Computed values

According to r2SCAN+rVV10, melt-quenched amorphous (HfO2)0.877(Sc2O3)0.07(MgO)0.053 (remark: a learned potential made the glass) has a mass density of 8.70 g/cm³. At the r2SCAN level, ordered Sr0.5Ca0.5Te in P-3m1, #164 shows a ρ of 4.54 g/cm³ and a cohesive energy of the solid of 4.08 eV atom⁻¹. At the PBEsol level, CsPdTe in Pnma, #62 shows a ρ of 5.31 g/cm³, an energy above the convex hull of competing phases of 45 meV/atom and a DOS(E_F) of 0.27 per eV per atom. At the r2SCAN+U level, MgFeV2O7 in Cc, #9 shows a ρ of 3.29 g/cm³ and an energy above the convex hull of competing phases of 16 meV/atom. At the r2SCAN level, ordered Zr1.5Ti1.5W2Te1.5Se6.5S2 in P3, #143 shows a ρ of 5.98 g/cm³, an energy above the convex hull of competing phases of 13 meV/atom, a cohesive energy of the solid of 4.90 eV atom⁻¹ and a DOS(E_F) of 0.08 per eV per atom. At the r2SCAN+rVV10 level, SrGeAs2 in I-42d, #122 (remark: elastically unstable) shows a ρ of 4.89 g/cm³. According to r2SCAN+rVV10, Ag4TiSnS6 in P3, #143 has a ρ of 5.36 g/cm³, an energy above the convex hull of competing phases of 31 meV/atom and a cohesive energy of the solid of 3.84 eV atom⁻¹. Measurements on BaO2 (I4/mmm) find a density of 5.43 g/cm³ (tetragonal). At the r2SCAN level, tetragonal BaO2 in I4/mmm shows a ρ of 5.65 g/cm³ and a cohesive energy of the solid of 4.66 eV atom⁻¹. According to r2SCAN, KMnBiCl6 in P312 (spins alternating (10-11) planes) has a ρ of 3.137 g/cm³ and an avg. NN distance r_NN of 2.631 Å. According to r2SCAN, ordered LaAl0.75In0.25 in C2/m, #12 has a ρ of 5.681 g/cm³, an avg. NN distance r_NN of 3.036 Å, a lattice parameter a of 7.895 Å, a unit-cell parameter b of 9.482 Å, a unit-cell edge length c of 5.868 Å and a conventional-cell β of 90.41 deg. At the r2SCAN level, Ag8V7MoF48 in C2/m shows a ρ of 4.32 g/cm³, an energy above the convex hull of competing phases of 11 meV/atom and a cohesive energy of the solid of 4.14 eV atom⁻¹. At the r2SCAN level, AuGe2O3(BO3) in P31m shows a ρ of 6.15 g/cm³, an energy above the convex hull of competing phases of 363 meV/atom and a cohesive energy of the solid of 4.82 eV atom⁻¹. At the r2SCAN level, W2Au in Cmme, #67 shows a ρ of 19.09 g/cm³, an energy above the convex hull of competing phases of 180 meV/atom, a cohesive energy of the solid of 6.27 eV atom⁻¹ and a DOS(E_F) of 0.46 per eV per atom. At the PBEsol level, Ni3Ge in Fm-3m, #225 shows a ρ of 9.373 g/cm³, an avg. NN distance r_NN of 2.428 Å, a lattice parameter a of 5.607 Å and an average nearest-neighbor distance at the 8-coordinate Ni site of 2.428 Å. At the r2SCAN+U level, MnSn2F11 in C2, #5 shows a ρ of 4.67 g/cm³. In experiments on IrAsS (pyrite type, Pa-3), the density is 10.23 g/cm³ (298 K, X-ray density). At the r2SCAN level, irarsite (IrAsS) in P2_13, #198 shows a ρ of 10.13 g/cm³, an avg. NN distance r_NN of 2.347 Å, a lattice parameter a of 5.811 Å and an average nearest-neighbor distance at the 6-coordinate Ir site of 2.429 Å.